Computed values

In2PAs (space group P-4m2, tetragonal) | GFN1-xTB (tight binding) | conventional cell volume: 109.0 Å³ | number of atoms in the cell: 4 | volume per atom: 27.24 Å³
alpha-V3S | r2SCAN+D3(BJ)-ATM | cell volume (Z = 8): 395.2 Å³
krypton (space group P63/mmc, hexagonal) | rVV10 | conventional cell volume (2 atoms): 84.51 Å³ | volume per atom: 42.26 Å³
Al3Ni2Co (space group C2/m, monoclinic) | DFT-PBE | unit-cell volume (Z = 2): 144.3 Å³
SnGeSeS3 (space group Pm, monoclinic) | PBE+D3(BJ) | unit cell volume (6 atoms): 130.4 Å³
TlCrF6 (space group R-3) | DFT-PBEsol | unit cell volume (hexagonal axes, Z = 3): 322.2 Å³ | volume per atom: 13.42 Å³
CaGe2Bi2 (space group P-1, triclinic) | DFT-r2SCAN | volume of the unit cell (80 atoms): 2250 Å³ | volume per atom: 28.13 Å³
Hf3SiO (space group Cmcm, orthorhombic) | DFT-r2SCAN | unit-cell volume: 314.0 Å³ | number of atoms in the cell: 20 | volume per atom: 15.70 Å³
TaK3Te4 (space group Pnma, orthorhombic) | r2SCAN+rVV10 | conventional cell volume (Z = 4): 1234 Å³
ZrHf4N4 (space group I4/m, tetragonal) | PET-MAD-S 1.6 (machine-learned potential) | unit cell volume: 233.6 Å³ | number of atoms in the cell: 18
NiIrCa (space group Imma, orthorhombic) | BLYP | unit cell volume: 209.9 Å³ | number of formula units Z: 4
Ga2Zn2YSr (space group P-3m1, trigonal) | MACE-MPA-0 (machine-learned potential) | conventional cell volume (Z = 1): 136.1 Å³
InNi4La2Si3 (space group P-4m2, tetragonal) | DFT-r2SCAN | unit cell volume (10 atoms): 170.9 Å³ | volume per atom: 17.09 Å³
Sn2Rb2O3 (space group R-3m, rhombohedral) | HSE06+D3 | unit cell volume (hexagonal axes, 21 atoms): 462.4 Å³
LiAl11P10Te2 (space group P1) | DFT-r2SCAN | unit cell volume (24 atoms): 521.5 Å³
In3Co2 (space group C2/m, monoclinic) | DFT-r2SCAN | cell volume: 183.2 Å³ | number of formula units Z: 2